Compound & Space group & Theory & Percentage change in lattice constant a for a volume change of 1% & Δc/c (%) per 1% ΔV/V \\
\hline
BaGeSi$_3$O$_9$ & P-6c2, hexagonal & r²SCAN & 0.37 & 0.26 \\